First-principles data

compound & symmetry & system & experiment & theory & remark & result \\
\hline
Sc5PdAg4 & P4/mmm & - & - & r2SCAN & - & avg. Bader charge (Sc) 1.56 e; avg. Bader charge (Pd) -1.74 e; avg. Bader charge (Ag) -1.51 e \\
RbCeAlS4 & P21/m & - & - & r²SCAN+rVV10 & - & m*h,b 0.27 m₀; hole effective mass along the a axis 1.5 m₀; mh* (⊥ ab plane) 18 m₀ \\
Pm-3m Ca3PN (110)/Pnma Ca3AsN (100) interface & - & - & - & r²SCAN+rVV10 & - & work of separation 2.10 J/m2; shortest interatomic distance across the interface 2.37 Å; interface dipole (ID) -0.111 eV \\
HfZn2Al3 & Cmmm & - & - & r2SCAN & - & volume-normalised absorption cross-section of a small spherical particle in water over 400–700 nm 7.8 μm²/μm³; volume-normalised absorption cross-section of a small spherical particle in water over 700–1350 nm 3.9 μm²/μm³ \\
C10H8AgN3O2 & P2/c & holes & - & HSE06 + spin-orbit coupling & - & Seebeck coefficient α for a doping density of 1e+18/cm³ at 600 K 736 μV/K; Seebeck coefficient α for a doping density of 1e+19/cm³ at 600 K 538 μV/K; Seebeck coefficient α for a doping density of 1e+20/cm³ at 600 K 340 μV/K; Seebeck coefficient α for a doping density of 1e+21/cm³ at 600 K 140 μV/K \\
Bi2MnF8 & C2/m & - & - & r²SCAN+U & has imaginary modes & largest imaginary phonon frequency -50 1/cm; largest phonon frequency in the Brillouin zone 469 1/cm; highest longitudinal-optic mode frequency at the Brillouin zone centre 469 1/cm \\
Co4Ti3Mn & Im-3m & - & - & PET-OMat-S (machine-learned potential) & - & heat of formation -0.35 eV/atom \\
In3Al4P7 & R3m & +1.2% [1-100] uniaxial strain & - & HISS & - & calculated band-gap energy 2.21 eV \\
La2MnRhO6 & C2/m & - & - & r²SCAN+U shifted to the HSE06 gap & - & refractive index n (λ → ∞) 2.53; high-frequency dielectric constant 6.40; n at 589 nm 3.11; long-wavelength refractive-index anisotropy 0.246; Δn at 589 nm 0.929; direct-transition absorption onset at α = 1 × 10⁴ cm⁻¹ 2.04 eV \\
BaLaCoTaO6 & Cm & - & - & r²SCAN+U shifted to the HSE06 gap & - & direct-transition absorption onset at α = 1 × 10⁴ cm⁻¹ 4.34 eV; calculated offset of the absorption onset above the band gap 0.33 eV; direct-transition absorption onset at α = 10 × 10⁴ cm⁻¹ 5.09 eV; direct-transition absorption coefficient α(589 nm) 0.00 per μm; ideal solar cell efficiency η (thickness L = 0.5 μm, direct absorption) 0.0 % \\
Cs2RbPu3F12 & R-3m & - & - & r²SCAN+U & - & site-resolved magnetic moment (Pu) 4.31 Bohr magnetons \\
C12H10Br2Se2 & P21 & - & - & r²SCAN+rVV10 & - & DOS effective mass md* of the conduction band 2.1 m₀; effective density of states for electrons at T = 300 K 7.9e+19 cm⁻³; energy separation to the next conduction band 0.04 eV; hole mass 2.3 m₀; hole density-of-states effective mass 5.5 m₀; effective density of states in the valence band at 300 K 3.2e+20 cm⁻³ \\
LiCuTe & I-4c2 & temperature: 600, bands: hse06, doping: 21 & - & Boltzmann transport at a constant relaxation time (r²SCAN's bands fitted to HSE06's, without spin-orbit coupling) & - & thermoelectric power for 10²¹ electrons/cm³ at 600 K assuming a constant relaxation time -85 μV/K; electron transport effective mass at 600 K and a carrier density of 10²¹ cm⁻³ 0.63 m₀; n-type Fermi surface complexity factor Nv*K* (10²¹ cm⁻³, 600 K) 3.7; doping-optimized n-type power factor at 600 K for a 10 fs scattering time 28.8 μW/(cm K²); (S²σ)_max for electron doping along the highest-PF axis (CRTA, τ = 10 fs, T = 600 K) 28.9 μW/(cm K²); peak σS² along the most favorable axis relative to σS² along the least favorable axis at equal n-type doping (600 K) 1.0 \\
Sc2S & P4/nmm & (001) surface, ending in S over Sc & - & r2SCAN & - & out-of-plane displacement of outer sulfur atoms (positive away from the slab centre) 0.01 Å \\
PdAgAu6 & Amm2 & - & - & r2SCAN & - & imaginary dielectric function ε2 (interband only) at 0.5 eV 44; imaginary dielectric function ε2 (interband only) at 0.75 eV 13; imaginary dielectric function ε2 (interband only) at 1 eV 8.2; imaginary dielectric function ε2 (interband only) at 1.25 eV 9.3; imaginary dielectric function ε2 (interband only) at 1.5 eV 11; imaginary dielectric function ε2 (interband only) at 2 eV 9.3 \\
K3AsSe4 & Pnma & - & - & r²SCAN+rVV10 & - & shear modulus of elasticity 10.0 GPa; Young's modulus E 25.2 GPa; Poisson ratio 0.26; crystal density 3.39 g/cm^3; bulk modulus of elasticity 17.7 GPa; elastic anisotropy index Aᵁ 0.40 \\
(1 0 1)-oriented laurionite-type Ba(OH)I surface & - & top layer I, then H, from the bulk band edges & - & HSE06 & - & surface electron affinity (EA) 1.30 eV \\
As2SSe2 & C2/m & - & - & HSE06+D3(BJ) & - & effective mass of electrons 0.17 m₀ \\
Fm-3m Pt (110)/F-43m GaAs (110) interface & - & - & - & r²SCAN+rVV10 & - & shortest interatomic distance across the interface 2.36 Å; interface dipole (ID) 0.669 eV \\
Mn2Fe4Al3In3 & I4/mmm & - & - & r2SCAN & - & lowest optical phonon frequency at Γ (imaginary shown as negative) 75.69 1/cm \\
BaSr2Ag6 & P6/mmm & Zn_{Ag}, substituted fraction x = 1/18 & - & r2SCAN & - & energy of substitution 0.06 eV \\
C15 CaAl2 & Fd-3m & - & a = 8.038 Å (Cu2Mg type) & PBEsol & - & length of lattice vector a 7.933 Å \\
Li2MoCl6 & R-3 & - & - & r²SCAN+U+rVV10 & - & 4d orbital population per Mo atom (occupied states) 4.4; 3p orbital population per Cl atom (occupied states) 5.5; centroid of the occupied Cl 3p PDOS (E_VBM = 0) -2.18 eV \\
WCu2Co & R-3m & - & - & PET-OMat-S (machine-learned potential) & - & lowest optical phonon frequency at Γ (imaginary shown as negative) 75.87 1/cm \\